{"formula": "Ti2VCN2", "sg": "P-3m1", "xc": "GFN1-xTB (tight binding)", "unit cell volume [Å³]": 52.90, "number of atoms in the cell": 6, "volume per atom [Å³]": 8.817}
{"formula": "NaTl7Sn8P8S32", "sg": "P1", "xc": "HSEsol", "unit-cell volume [Å³]": 1369, "number of atoms in the cell": 56}
{"formula": "Ga8TeSe7", "sg": "P3m1", "xc": "rVV10", "cell volume [Å³]": 423.3, "number of atoms in the cell": 16}
{"formula": "Pb2TiTaO6", "sg": "P4/mmm", "xc": "DFT-PBE", "volume of the unit cell [Å³]": 131.6, "number of formula units Z": 1}
{"formula": "FrTl2NbSeS3", "sg": "Cm", "xc": "PET-MAD-S 1.6 (machine-learned potential)", "volume of the unit cell [Å³]": 543.8, "number of atoms in the cell": 16}
{"formula": "strontium disilicide", "sg": "P-3m1", "xc": "DFT-PBEsol", "unit cell volume [Å³]": 68.64, "number of atoms in the cell": 3}
{"formula": "Hg3CdSe2Te2", "sg": "R3m", "xc": "PET-MAD-S 1.6 (machine-learned potential)", "conventional cell volume (hexagonal axes) [Å³]": 779.0, "number of formula units Z": 3}
{"formula": "LiScIrAs", "sg": "F-43m", "xc": "DFT-r2SCAN", "unit-cell volume (Z = 4) [Å³]": 239.0, "volume per atom [Å³]": 14.94}
{"formula": "La2ThPb", "sg": "P4/mmm", "xc": "DFT-PBEsol", "cell volume [Å³]": 121.1, "number of atoms in the cell": 4}
{"formula": "Cd4SeS3", "sg": "P-43m", "xc": "Stillinger-Weber (force field)", "unit cell volume (8 atoms) [Å³]": 204.2, "volume per atom [Å³]": 25.53}
{"formula": "CaCd2Sb2", "sg": "P-3m1", "xc": "DFT-PBEsol", "volume of the unit cell [Å³]": 139.6, "number of atoms in the cell": 5, "volume per atom [Å³]": 27.93}
{"formula": "Ca3Ta2Mo2O12", "sg": "Pm", "xc": "r2SCAN+U", "unit cell volume (Z = 1) [Å³]": 237.1}
{"formula": "CsFeO2", "sg": "Pbca", "xc": "r2SCAN+U", "unit-cell volume [Å³]": 1184, "number of formula units Z": 16}
{"formula": "In3AlP4", "sg": "P-4m2", "xc": "DFT-PBEsol", "unit cell volume [Å³]": 192.2, "number of atoms in the cell": 8}
{"formula": "V2Os", "sg": "P-3m1", "xc": "DFT-PBEsol", "unit cell volume (Z = 1) [Å³]": 39.50, "volume per atom [Å³]": 13.17}
{"formula": "Ba3Mg2Cu2As4", "sg": "P-3m1", "xc": "vdW-DF-C09", "unit-cell volume (Z = 1) [Å³]": 279.8}
{"formula": "KSrBAs2O8", "sg": "Cc", "xc": "DFT-r2SCAN", "unit cell volume (52 atoms) [Å³]": 778.4}
{"formula": "Pd2Cu2InSnBi2", "sg": "P3m1", "xc": "DFT (LDA)", "conventional cell volume (8 atoms) [Å³]": 159.1}
{"formula": "Ru2CoNi2Si10", "sg": "R3m", "xc": "MACE-MPA-0 (machine-learned potential)", "volume of the unit cell (hexagonal axes) [Å³]": 631.3, "number of atoms in the cell": 45}
{"formula": "CsLiAl3SbTe4", "sg": "Pmm2", "xc": "optB86b-vdW", "unit cell volume [Å³]": 323.2, "number of formula units Z": 1}
{"formula": "Si2C", "sg": "P3m1", "xc": "DFT-PBEsol", "cell volume V (Z = 4) [Å³]": 151.3}
{"formula": "K3BiO4", "sg": "P-1", "xc": "PET-OMat-S (machine-learned potential)", "conventional cell volume (Z = 2) [Å³]": 320.4}
{"formula": "SnGe", "sg": "P63mc", "xc": "PET-MAD-S 1.6 (machine-learned potential)", "unit cell volume [Å³]": 232.6, "number of atoms in the cell": 8}
{"formula": "Ti2NbCo", "sg": "P4/mmm", "xc": "PET-OMat-S (machine-learned potential)", "cell volume [Å³]": 61.59, "number of formula units Z": 1}
{"formula": "TiSn3Sb5", "sg": "Pmmm", "xc": "DFT-r2SCAN", "cell volume V (Z = 2) [Å³]": 495.9}
{"formula": "RbCaYTe3", "sg": "Cmcm", "xc": "DFT-PBE", "volume of the conventional unit cell [Å³]": 968.0, "number of atoms in the cell": 24}
{"formula": "Ti3Zn2N", "sg": "P4132", "xc": "DFT-PBEsol", "unit cell volume (24 atoms) [Å³]": 308.9}
{"formula": "CaY3Pt4Cd2", "sg": "C2", "xc": "PET-OMAD-S (machine-learned potential)", "volume of the conventional unit cell [Å³]": 424.6, "number of formula units Z": 2}
{"formula": "iron monoarsenide", "sg": "I41md", "xc": "MS1", "unit cell volume (Z = 4) [Å³]": 110.7}
{"formula": "Ca2P", "sg": "R-3m", "xc": "PBE+D3(BJ)", "volume of the conventional unit cell (hexagonal axes) [Å³]": 294.7, "number of formula units Z": 3}
{"formula": "K2NiCrSe4", "sg": "Fddd", "xc": "r2SCAN+rVV10", "volume of the unit cell [Å³]": 1653, "number of formula units Z": 8, "volume per atom [Å³]": 25.83}
{"formula": "Li2SiS3", "sg": "Cmc21", "xc": "MACE-MPA-0 (machine-learned potential)", "cell volume V (Z = 4) [Å³]": 475.5, "volume per atom [Å³]": 19.81}